Q: What does r²SCAN give for SrGaP (space group Pnma)?
A: The conventional cell volume is 291.2 Å³, the number of atoms in the cell is 12 and the volume per atom is 24.27 Å³.

Q: What does r²SCAN give for Y3Mg3PdGe2 (space group P-62m)?
A: The conventional cell volume (9 atoms) is 195.8 Å³.

Task: estimate the PBE+D3(BJ) result for In6Se5S (space group Cm).
Answer: conventional cell volume 684.4 Å³ and number of atoms in the cell 24

Q: What does HISS give for MgAg2Sn (space group P4/mmm)?
A: The conventional cell volume (Z = 1) is 78.37 Å³ and the volume per atom is 19.59 Å³.

Q: What does PET-MAD-S 1.6 (machine-learned potential) give for LiCuFBr (space group R3m)?
A: The conventional cell volume (hexagonal axes) is 212.0 Å³, the number of formula units Z is 3 and the volume per atom is 17.66 Å³.

Q: What does r²SCAN give for HoPtGa (space group Pnma)?
A: The conventional cell volume is 228.8 Å³ and the number of atoms in the cell is 12.

Q: What does PBEsol give for In5GaN3As3 (space group P3m1)?
A: The conventional cell volume (12 atoms) is 201.6 Å³.

Task: estimate the PET-OMat-S (machine-learned potential) result for CsMnOSe (space group P4/nmm) (remark: not the ground state).
Answer: conventional cell volume (8 atoms) 219.4 Å³

Q: What does PET-OMat-S (machine-learned potential) give for V2CuRuNi2Ga2 (space group C222)?
A: The conventional cell volume (16 atoms) is 205.0 Å³ and the volume per atom is 12.81 Å³.

Task: estimate the r²SCAN result for SrCaCr2O8 (space group C2/m).
Answer: conventional cell volume 344.9 Å³ and number of formula units Z 2

Q: What does PBEsol give for Ca2TiSnO6 (space group P4/mmm)?
A: The conventional cell volume (Z = 1) is 122.2 Å³.

Task: estimate the r²SCAN result for NaCu4S3 (space group R-3m).
Answer: conventional cell volume (hexagonal axes) 382.1 Å³ and number of atoms in the cell 24

Q: What does PET-OMAD-S (machine-learned potential) give for WMo2 (space group Cmmm)?
A: The conventional cell volume is 185.4 Å³ and the number of formula units Z is 4.

Q: What does r²SCAN give for TiRhGa (space group P-62m)?
A: The conventional cell volume (Z = 3) is 133.2 Å³.

Task: estimate the r²SCAN result for MgCd2S3 (space group P-3m1).
Answer: conventional cell volume 116.9 Å³ and number of atoms in the cell 6

Q: What does r²SCAN give for Na2PbS2 (space group P-3m1)?
A: The conventional cell volume (5 atoms) is 121.8 Å³ and the volume per atom is 24.36 Å³.

Q: What does MACE-MPA-0+D3(BJ) (machine-learned potential) give for CsRb2ReO4 (space group I-4)?
A: The conventional cell volume (Z = 2) is 352.3 Å³.

Q: What does r²SCAN give for ThNi2Sn2 (space group P4/nmm)?
A: The conventional cell volume is 196.9 Å³, the number of atoms in the cell is 10 and the volume per atom is 19.69 Å³.

Q: What does PBEsol give for cubic perovskite YRh3B?
A: The conventional cell volume is 71.51 Å³ and the number of formula units Z is 1.

Q: What does HISS give for SrTiSi2O7 (space group Cmcm)?
A: The conventional cell volume (44 atoms) is 543.5 Å³.

Task: estimate the PBEsol result for Ca3Al4Ga2 (space group P-62m).
Answer: conventional cell volume (Z = 1) 190.9 Å³

Q: What does vdW-DF3-opt1 give for KY2NbO6 (space group C2/m)?
A: The conventional cell volume (Z = 4) is 548.0 Å³.

Task: estimate the r²SCAN result for Al2SiO2N2 (space group Pm).
Answer: conventional cell volume 156.1 Å³, number of formula units Z 2 and volume per atom 11.15 Å³

Q: What does r²SCAN give for Hf4GeAs7 (space group Pm)?
A: The conventional cell volume (12 atoms) is 224.3 Å³.